First-principles data

formula	space group	theory	result
Ga₃PAsSb	Imm2, No. 44	BLYP	volume of the unit cell (12 atoms) 315.4 Å³
ordered In₀.₈Al₀.₂P	I-4m2, No. 119	HSE06 hybrid DFT	volume of the unit cell 491.0 Å³; number of atoms in the cell 20
Al (aluminium)	Fm-3m, No. 225	GGA-PBEsol	volume of the unit cell (4 atoms) 64.54 Å³
Ga₃ZnON₃	P1, No. 1	HSE06 hybrid DFT	volume of the unit cell 369.3 Å³; number of formula units Z 4
H₂SiMoO₆	R-3, No. 148	r2SCAN meta-GGA	volume of the unit cell (hexagonal axes, Z = 3) 224.5 Å³
CaSO₄ (anhydrous calcium sulfate)	F-43m, No. 216	MACE-MPA-0 (machine-learned potential)	volume of the unit cell 616.9 Å³; number of atoms in the cell 24
AlGa₂B₂N₅	R3m, No. 160	r2SCAN meta-GGA	volume of the unit cell (hexagonal axes, 30 atoms) 269.9 Å³; volume per atom 8.997 Å³
In₂MnF₆	P-1, No. 2	r²SCAN+U	volume of the unit cell (9 atoms) 124.6 Å³
Al₂InRe	I4/mmm, No. 139	HSE06 hybrid DFT	volume of the unit cell 128.2 Å³; number of atoms in the cell 8
C20H20F6O4PS12	P-1	HSE06+D3(BJ)	volume of the unit cell 736.5 Å³; number of formula units Z 1
MgZnSe2	R3m	r2SCAN meta-GGA	volume of the unit cell (hexagonal axes) 293.2 Å³; number of formula units Z 3
sternbergite (Fe₂AgS₃)	-	r2SCAN meta-GGA	volume of the unit cell 988.3 Å³; number of atoms in the cell 48
Au₅Ti₃	P4/mmm, No. 123	GGA-PBEsol	volume of the unit cell 131.8 Å³; number of formula units Z 1
Ba8PdGa2	C2/m	r²SCAN+rVV10	volume of the unit cell (22 atoms) 1070 Å³
HfSn2GeO8	Cmm2	GGA-PBEsol	volume of the unit cell 277.0 Å³; number of formula units Z 2; volume per atom 11.54 Å³
LuSrCsCl₆	P312, No. 149	GGA-PBE	volume of the unit cell (9 atoms) 350.3 Å³
Pd2Cu5	Cmmm	r²SCAN+rVV10	volume of the unit cell 346.1 Å³; number of atoms in the cell 28; volume per atom 12.36 Å³
NaCuHfS3	Cmcm	HSEsol	volume of the unit cell (Z = 4) 453.6 Å³; volume per atom 18.90 Å³
FeTlNaCl₅	C2/c, No. 15	r²SCAN+U+rVV10	volume of the unit cell (Z = 4) 914.2 Å³; volume per atom 28.57 Å³
TaO₂Cl (tantalum dioxide chloride)	P4/mmm, No. 123	r²SCAN+rVV10	volume of the unit cell 317.6 Å³; number of atoms in the cell 16
wurtzite magnesium monoxide	P6₃mc, No. 186	r2SCAN meta-GGA	volume of the unit cell (4 atoms) 47.14 Å³; volume per atom 11.79 Å³
CrNi₂O₅	I4₁/amd, No. 141	r²SCAN+U+rVV10	volume of the unit cell 366.7 Å³; number of formula units Z 4
MgAc₂Te₇	Cmmm, No. 65	r²SCAN+rVV10	volume of the unit cell (Z = 2) 660.6 Å³; volume per atom 33.03 Å³
α-zirconium	P6₃/mmc, No. 194	PET-OMAD-S (machine-learned potential)	volume of the unit cell 44.92 Å³; number of atoms in the cell 2; volume per atom 22.46 Å³
MoV₂Ge₆	C222, No. 21	MACE-MPA-0 (machine-learned potential)	volume of the unit cell 269.0 Å³; number of atoms in the cell 18; volume per atom 14.94 Å³
BN (boron nitride)	P-6m2, No. 187	rVV10	volume of the unit cell (Z = 2) 36.34 Å³
TiAlN2	P4/mmm	DFT-LDA	volume of the unit cell (Z = 1) 34.96 Å³
Ni₂RuSi	Fm-3m, No. 225	MACE-MPA-0 (machine-learned potential)	volume of the unit cell (Z = 4) 190.0 Å³; volume per atom 11.87 Å³
Sn₂C₃Si₃	R3m, No. 160	GGA-PBE	volume of the unit cell (hexagonal axes, Z = 3) 418.7 Å³
MgSc2Mn	P4/mmm	MACE-MPA-0 (machine-learned potential)	volume of the unit cell (Z = 1) 81.40 Å³
L12 Fe₃Ge	-	PET-OMat-S (machine-learned potential)	volume of the unit cell 47.97 Å³; number of formula units Z 1; volume per atom 11.99 Å³
PdNa₃H₅	P4/mbm, No. 127	r2SCAN meta-GGA	volume of the unit cell 218.5 Å³; number of atoms in the cell 18